Task: estimate the DFT (r2SCAN) result for Y3AlO6 (yttrium aluminum oxide) (R-3).
Answer: rms displacement along one axis at 0 K (Y) 0.034 Å, rms displacement along one axis at 0 K (Al) 0.044 Å and rms displacement along one axis at 0 K (O) 0.054 Å

Task: estimate the r²SCAN+rVV10 result for La4HgTe3 (lanthanum mercury telluride) (Cmmm).
Answer: energy of formation -1.52 eV/atom